Calculated properties

crystal & space group & functional & result \\
\hline
RuLaGe & P4/nmm & DFT-r2SCAN & unscreened free-carrier plasma energy ħω_p 3.20 eV; smallest principal Drude plasma energy ħω_p 3.02 eV; lowest bulk plasmon energy 11.38 eV; fraction of incident sunlight absorbed by an opaque specimen 51 %; light transmittance τ$_v$ of a 10 nm layer 27 %; hyperbolic bandwidth 0.00 eV \\
AlZr$_6$Te$_2$ & P$\bar{6}$2m & DFT-r2SCAN & unscreened free-carrier plasma energy ħω_p 1.99 eV; smallest principal Drude plasma energy ħω_p 1.78 eV; lowest bulk plasmon energy 17.56 eV; localised surface plasmon Q factor (−ε$_1$/ε$_2$) for 633 nm light 0.25; fraction of incident sunlight absorbed by an opaque specimen 43 %; light transmittance τ$_v$ of a 10 nm layer 27 % \\
PdSc$_3$S & Cmcm & DFT-r2SCAN & unscreened free-carrier plasma energy ħω_p 2.42 eV; smallest principal Drude plasma energy ħω_p 1.54 eV; lowest bulk plasmon energy 12.56 eV; localised surface plasmon Q factor (−ε$_1$/ε$_2$) for 633 nm light 0.30; fraction of incident sunlight absorbed by an opaque specimen 49 %; light transmittance τ$_v$ of a 10 nm layer 47 % \\
YMg2In & P4/mmm & DFT-r2SCAN & unscreened free-carrier plasma energy ħω_p 4.90 eV; smallest principal Drude plasma energy ħω_p 4.46 eV; lowest bulk plasmon energy 11.99 eV; fraction of incident sunlight absorbed by an opaque specimen 40 %; light transmittance τ$_v$ of a 10 nm layer 26 %; hyperbolic bandwidth 0.00 eV \\
Al$_3$Ca$_3$Ba$_2$Ge$_4$ & P$\bar{6}$2m & DFT-r2SCAN & unscreened free-carrier plasma energy ħω_p 2.34 eV; smallest principal Drude plasma energy ħω_p 1.35 eV; lowest bulk plasmon energy 0.91 eV; energy width of the transparent range above the plasmon 0.00 eV; fraction of incident sunlight absorbed by an opaque specimen 60 %; light transmittance τ$_v$ of a 10 nm layer 33 % \\
Cu$_2$BS$_3$ & Cmc2$_1$ & DFT-r2SCAN & unscreened free-carrier plasma energy ħω_p 2.57 eV; smallest principal Drude plasma energy ħω_p 2.20 eV; fraction of incident sunlight absorbed by an opaque specimen 67 %; light transmittance τ$_v$ of a 10 nm layer 86 %; hyperbolic bandwidth 0.00 eV; mean imaginary dielectric constant ε₂ due to interband transitions at wavelengths of 800 to 2500 nm 10 \\
TaW7 & Im-3m & DFT-r2SCAN & unscreened free-carrier plasma energy ħω_p 6.96 eV; localised surface plasmon Q factor (−ε$_1$/ε$_2$) for 633 nm light 0.01; fraction of incident sunlight absorbed by an opaque specimen 38 %; light transmittance τ$_v$ of a 10 nm layer 19 %; mean imaginary dielectric constant ε₂ due to interband transitions at wavelengths of 800 to 2500 nm 27 \\
Ga$_3$RuHf$_2$ & P6$_3$/mmc & DFT-r2SCAN & unscreened free-carrier plasma energy ħω_p 2.79 eV; smallest principal Drude plasma energy ħω_p 2.23 eV; lowest bulk plasmon energy 17.81 eV; fraction of incident sunlight absorbed by an opaque specimen 47 %; light transmittance τ$_v$ of a 10 nm layer 23 %; hyperbolic bandwidth 0.00 eV \\
W$_2$Ti$_4$C$_3$P$_3$ & C2/c & DFT-r2SCAN & unscreened free-carrier plasma energy ħω_p 3.00 eV; smallest principal Drude plasma energy ħω_p 2.72 eV; lowest bulk plasmon energy 22.13 eV; fraction of incident sunlight absorbed by an opaque specimen 46 %; light transmittance τ$_v$ of a 10 nm layer 23 %; hyperbolic bandwidth 0.00 eV \\
Pd$_2$RhMo & P4mm & DFT-r2SCAN & unscreened free-carrier plasma energy ħω_p 6.74 eV; smallest principal Drude plasma energy ħω_p 4.71 eV; lowest bulk plasmon energy 9.45 eV; localised surface plasmon Q factor (−ε$_1$/ε$_2$) for 633 nm light 0.33; fraction of incident sunlight absorbed by an opaque specimen 28 %; light transmittance τ$_v$ of a 10 nm layer 12 % \\
SnFe$_6$V & P4/mmm & DFT-r2SCAN & unscreened free-carrier plasma energy ħω_p 4.30 eV; smallest principal Drude plasma energy ħω_p 3.40 eV; lowest bulk plasmon energy 15.47 eV; fraction of incident sunlight absorbed by an opaque specimen 40 %; light transmittance τ$_v$ of a 10 nm layer 19 %; hyperbolic bandwidth 0.00 eV \\
PdRhNb$_6$ & I4/mmm & DFT-r2SCAN & unscreened free-carrier plasma energy ħω_p 4.51 eV; smallest principal Drude plasma energy ħω_p 4.12 eV; lowest bulk plasmon energy 11.40 eV; localised surface plasmon Q factor (−ε$_1$/ε$_2$) for 633 nm light 0.27; fraction of incident sunlight absorbed by an opaque specimen 32 %; light transmittance τ$_v$ of a 10 nm layer 13 % \\
Au$_2$CuPt$_3$ & P$\bar{3}$m1 & DFT-r2SCAN & unscreened free-carrier plasma energy ħω_p 6.89 eV; smallest principal Drude plasma energy ħω_p 5.78 eV; localised surface plasmon Q factor (−ε$_1$/ε$_2$) for 633 nm light 0.65; fraction of incident sunlight absorbed by an opaque specimen 29 %; light transmittance τ$_v$ of a 10 nm layer 24 %; hyperbolic bandwidth 0.00 eV \\
SrCa2LaS4 & P2/m & DFT-r2SCAN & unscreened free-carrier plasma energy ħω_p 3.22 eV; smallest principal Drude plasma energy ħω_p 3.00 eV; lowest bulk plasmon energy 1.39 eV; interband absorption onset energy 1.58 eV; energy width of the transparent range above the plasmon 0.19 eV; fraction of incident sunlight absorbed by an opaque specimen 71 % \\
Cu12Zn3Ga & P4/mmm & DFT-r2SCAN & unscreened free-carrier plasma energy ħω_p 8.14 eV; smallest principal Drude plasma energy ħω_p 7.86 eV; lowest bulk plasmon energy 10.82 eV; localised surface plasmon Q factor (−ε$_1$/ε$_2$) for 633 nm light 3.2; fraction of incident sunlight absorbed by an opaque specimen 18 %; light transmittance τ$_v$ of a 10 nm layer 46 % \\
GaPdIrSc & I$\bar{4}$m2 & DFT-r2SCAN & unscreened free-carrier plasma energy ħω_p 5.14 eV; smallest principal Drude plasma energy ħω_p 2.59 eV; lowest bulk plasmon energy 13.92 eV; localised surface plasmon Q factor (−ε$_1$/ε$_2$) for 633 nm light 0.06; fraction of incident sunlight absorbed by an opaque specimen 42 %; light transmittance τ$_v$ of a 10 nm layer 29 % \\
Y5PtZn4 & P4/mmm & DFT-r2SCAN & unscreened free-carrier plasma energy ħω_p 3.81 eV; smallest principal Drude plasma energy ħω_p 3.08 eV; lowest bulk plasmon energy 12.49 eV; localised surface plasmon Q factor (−ε$_1$/ε$_2$) for 633 nm light 0.03; fraction of incident sunlight absorbed by an opaque specimen 45 %; light transmittance τ$_v$ of a 10 nm layer 31 % \\
Ni3Ir & Pm-3m & DFT-r2SCAN & unscreened free-carrier plasma energy ħω_p 6.38 eV; localised surface plasmon Q factor (−ε$_1$/ε$_2$) for 633 nm light 0.57; fraction of incident sunlight absorbed by an opaque specimen 26 %; light transmittance τ$_v$ of a 10 nm layer 16 %; mean imaginary dielectric constant ε₂ due to interband transitions at wavelengths of 800 to 2500 nm 47 \\
InHf$_3$CN & P$\bar{3}$m1 & DFT-r2SCAN & unscreened free-carrier plasma energy ħω_p 2.99 eV; smallest principal Drude plasma energy ħω_p 1.47 eV; lowest bulk plasmon energy 15.52 eV; fraction of incident sunlight absorbed by an opaque specimen 45 %; light transmittance τ$_v$ of a 10 nm layer 24 %; hyperbolic bandwidth 0.00 eV \\
Zr3RhAu2Al3 & P-62m & DFT-r2SCAN & unscreened free-carrier plasma energy ħω_p 2.79 eV; smallest principal Drude plasma energy ħω_p 2.10 eV; lowest bulk plasmon energy 15.74 eV; fraction of incident sunlight absorbed by an opaque specimen 46 %; light transmittance τ$_v$ of a 10 nm layer 25 %; hyperbolic bandwidth 0.00 eV \\
PdCa$_2$Si$_2$ & C2/m & DFT-r2SCAN & unscreened free-carrier plasma energy ħω_p 3.38 eV; smallest principal Drude plasma energy ħω_p 2.17 eV; lowest bulk plasmon energy 13.90 eV; fraction of incident sunlight absorbed by an opaque specimen 53 %; light transmittance τ$_v$ of a 10 nm layer 34 %; hyperbolic bandwidth 0.00 eV \\
AlAu$_4$Sc$_5$ & P4/mmm & DFT-r2SCAN & unscreened free-carrier plasma energy ħω_p 4.50 eV; smallest principal Drude plasma energy ħω_p 3.54 eV; lowest bulk plasmon energy 12.22 eV; localised surface plasmon Q factor (−ε$_1$/ε$_2$) for 633 nm light 0.28; fraction of incident sunlight absorbed by an opaque specimen 44 %; light transmittance τ$_v$ of a 10 nm layer 43 % \\
Al$_4$Ir$_2$Y & Pnma & DFT-r2SCAN & unscreened free-carrier plasma energy ħω_p 3.47 eV; smallest principal Drude plasma energy ħω_p 2.49 eV; lowest bulk plasmon energy 17.95 eV; localised surface plasmon Q factor (−ε$_1$/ε$_2$) for 633 nm light 0.37; fraction of incident sunlight absorbed by an opaque specimen 38 %; light transmittance τ$_v$ of a 10 nm layer 29 % \\
Pt2Mo-type MoNi2 & Immm & DFT-r2SCAN & unscreened free-carrier plasma energy ħω_p 5.43 eV; smallest principal Drude plasma energy ħω_p 4.08 eV; lowest bulk plasmon energy 13.80 eV; fraction of incident sunlight absorbed by an opaque specimen 35 %; light transmittance τ$_v$ of a 10 nm layer 10 %; hyperbolic bandwidth 0.00 eV \\
InSc$_2$C MAX phase & - & DFT-r2SCAN & unscreened free-carrier plasma energy ħω_p 4.08 eV; smallest principal Drude plasma energy ħω_p 0.66 eV; lowest bulk plasmon energy 12.45 eV; fraction of incident sunlight absorbed by an opaque specimen 48 %; light transmittance τ$_v$ of a 10 nm layer 38 %; hyperbolic bandwidth 0.33 eV \\
Au$_3$AgLa$_2$Si$_4$ & P$\bar{4}$m2 & DFT-r2SCAN & unscreened free-carrier plasma energy ħω_p 4.17 eV; smallest principal Drude plasma energy ħω_p 3.03 eV; lowest bulk plasmon energy 13.41 eV; fraction of incident sunlight absorbed by an opaque specimen 44 %; light transmittance τ$_v$ of a 10 nm layer 23 %; hyperbolic bandwidth 0.00 eV \\
quaternary Heusler GaCoFeCr & - & DFT-r2SCAN & unscreened free-carrier plasma energy ħω_p 1.39 eV; lowest bulk plasmon energy 16.40 eV; fraction of incident sunlight absorbed by an opaque specimen 42 %; light transmittance τ$_v$ of a 10 nm layer 16 %; mean imaginary dielectric constant ε₂ due to interband transitions at wavelengths of 800 to 2500 nm 35 \\
InY$_2$SrO & P4/mmm & DFT-r2SCAN & unscreened free-carrier plasma energy ħω_p 2.96 eV; smallest principal Drude plasma energy ħω_p 2.44 eV; lowest bulk plasmon energy 0.66 eV; energy width of the transparent range above the plasmon 0.01 eV; localised surface plasmon Q factor (−ε$_1$/ε$_2$) for 633 nm light 0.19; fraction of incident sunlight absorbed by an opaque specimen 48 % \\
ordered Ta$_{2.5}$Nb$_{0.5}$Pt & P$\bar{4}$m2 & DFT-r2SCAN & unscreened free-carrier plasma energy ħω_p 2.89 eV; smallest principal Drude plasma energy ħω_p 2.83 eV; lowest bulk plasmon energy 17.29 eV; fraction of incident sunlight absorbed by an opaque specimen 36 %; light transmittance τ$_v$ of a 10 nm layer 12 %; hyperbolic bandwidth 0.00 eV \\
Sn$_3$ZnBa$_2$ & Pmm2 & DFT-r2SCAN & unscreened free-carrier plasma energy ħω_p 2.92 eV; smallest principal Drude plasma energy ħω_p 2.06 eV; lowest bulk plasmon energy 10.48 eV; fraction of incident sunlight absorbed by an opaque specimen 54 %; light transmittance τ$_v$ of a 10 nm layer 28 %; hyperbolic bandwidth 0.00 eV \\
Pd3SnSb2 & P21/m & DFT-r2SCAN & unscreened free-carrier plasma energy ħω_p 4.72 eV; smallest principal Drude plasma energy ħω_p 3.60 eV; lowest bulk plasmon energy 14.70 eV; localised surface plasmon Q factor (−ε$_1$/ε$_2$) for 633 nm light 0.49; fraction of incident sunlight absorbed by an opaque specimen 34 %; light transmittance τ$_v$ of a 10 nm layer 25 % \\
Sc6GeS5 & C2/m & DFT-r2SCAN & unscreened free-carrier plasma energy ħω_p 4.98 eV; smallest principal Drude plasma energy ħω_p 4.89 eV; lowest bulk plasmon energy 1.75 eV; energy width of the transparent range above the plasmon 0.00 eV; fraction of incident sunlight absorbed by an opaque specimen 46 %; light transmittance τ$_v$ of a 10 nm layer 54 % \\